Q: What does r2SCAN give for MoTa3 in P21/m, monoclinic?
A: The reflectance (450 nm) is 51 %, the reflectance (550 nm) is 52 %, the reflectance (633 nm) is 53 % and the reflectance (650 nm) is 53 %.

Q: What does r2SCAN give for Fe3Ni4 in I4/mmm, tetragonal?
A: The reflectance (450 nm) is 57 %, the reflectance (550 nm) is 61 %, the reflectance (633 nm) is 63 % and the reflectance (650 nm) is 63 %.

Task: estimate the r2SCAN result for NiPZr2 in Amm2, orthorhombic.
Answer: reflectance (450 nm) 46 %, reflectance (550 nm) 56 %, reflectance (633 nm) 51 % and reflectance (650 nm) 50 %

Task: estimate the r2SCAN result for La3Y in Cmmm, orthorhombic.
Answer: reflectance (450 nm) 70 %, reflectance (550 nm) 71 %, reflectance (633 nm) 69 % and reflectance (650 nm) 69 %

Task: estimate the r2SCAN result for AlTi2V2 in I4/mmm, tetragonal.
Answer: reflectance (450 nm) 51 %, reflectance (550 nm) 56 %, reflectance (633 nm) 56 % and reflectance (650 nm) 56 %

Task: estimate the r2SCAN result for Ca2Pd4Sn3As in P-4m2.
Answer: reflectance (450 nm) 36 %, reflectance (550 nm) 61 %, reflectance (633 nm) 69 % and reflectance (650 nm) 70 %

Q: What does r2SCAN give for ordered YMg0.5Zn0.5 in P4/mmm, tetragonal?
A: The reflectance (450 nm) is 49 %, the reflectance (550 nm) is 56 %, the reflectance (633 nm) is 54 % and the reflectance (650 nm) is 54 %.

Task: estimate the r2SCAN result for AlNb5W4 in P4/mmm, tetragonal.
Answer: reflectance (450 nm) 56 %, reflectance (550 nm) 60 %, reflectance (633 nm) 62 % and reflectance (650 nm) 62 %

Q: What does r2SCAN give for AsC2S3Sc6 in C2/m, monoclinic?
A: The reflectance (450 nm) is 33 %, the reflectance (550 nm) is 38 %, the reflectance (633 nm) is 37 % and the reflectance (650 nm) is 36 %.

Task: estimate the r2SCAN result for B2CCu2Y in I4/mmm, tetragonal.
Answer: reflectance (450 nm) 38 %, reflectance (550 nm) 39 %, reflectance (633 nm) 43 % and reflectance (650 nm) 43 %

Q: What does r2SCAN give for Ag2LaScSn2 in P3m1, trigonal?
A: The reflectance (450 nm) is 46 %, the reflectance (550 nm) is 51 %, the reflectance (633 nm) is 52 % and the reflectance (650 nm) is 53 %.

Q: What does r2SCAN give for MoRh6Sc in P4/mmm, tetragonal?
A: The reflectance (450 nm) is 67 %, the reflectance (550 nm) is 68 %, the reflectance (633 nm) is 73 % and the reflectance (650 nm) is 73 %.

Task: estimate the r2SCAN+rVV10 result for Ba2IrNi in R3m, rhombohedral.
Answer: reflectance (450 nm) 44 %, reflectance (550 nm) 41 %, reflectance (633 nm) 45 % and reflectance (650 nm) 45 %

Q: What does r2SCAN give for Au14InZn in P4/mmm, tetragonal?
A: The reflectance (450 nm) is 47 %, the reflectance (550 nm) is 60 %, the reflectance (633 nm) is 88 % and the reflectance (650 nm) is 89 %.

Task: estimate the r2SCAN result for CoGe4Ir in P4/mmm, tetragonal.
Answer: reflectance (450 nm) 50 %, reflectance (550 nm) 51 %, reflectance (633 nm) 54 % and reflectance (650 nm) 56 %

Task: estimate the r2SCAN result for Mg2NiPt in Fm-3m, cubic.
Answer: reflectance (450 nm) 57 %, reflectance (550 nm) 63 %, reflectance (633 nm) 68 % and reflectance (650 nm) 68 %

Task: estimate the r2SCAN+rVV10 result for Hf2Te3 in R-3, rhombohedral.
Answer: reflectance (450 nm) 33 %, reflectance (550 nm) 37 %, reflectance (633 nm) 34 % and reflectance (650 nm) 34 %

Task: estimate the r2SCAN result for Co4CuSc in F-43m, cubic.
Answer: reflectance (450 nm) 53 %, reflectance (550 nm) 61 %, reflectance (633 nm) 66 % and reflectance (650 nm) 68 %

Q: What does r2SCAN give for SrCu2GeP in I4mm?
A: The reflectance (450 nm) is 41 %, the reflectance (550 nm) is 39 %, the reflectance (633 nm) is 41 % and the reflectance (650 nm) is 42 %.

Q: What does r2SCAN give for CoHfRuSc in F-43m, cubic?
A: The reflectance (450 nm) is 46 %, the reflectance (550 nm) is 51 %, the reflectance (633 nm) is 46 % and the reflectance (650 nm) is 46 %.

Task: estimate the r2SCAN result for C14 Laves phase Ru2Tm.
Answer: reflectance (450 nm) 60 %, reflectance (550 nm) 65 %, reflectance (633 nm) 66 % and reflectance (650 nm) 66 %

Q: What does r2SCAN give for Mg2Rh2Si in P4/mbm?
A: The reflectance (450 nm) is 46 %, the reflectance (550 nm) is 50 %, the reflectance (633 nm) is 52 % and the reflectance (650 nm) is 52 %.

Q: What does r2SCAN give for BaBi2Ni2 in C2/m, monoclinic?
A: The reflectance (450 nm) is 37 %, the reflectance (550 nm) is 38 %, the reflectance (633 nm) is 40 % and the reflectance (650 nm) is 42 %.

Task: estimate the r2SCAN+rVV10 result for CaLa2Se3 in Immm, orthorhombic.
Answer: reflectance (450 nm) 9 %, reflectance (550 nm) 18 %, reflectance (633 nm) 16 % and reflectance (650 nm) 15 %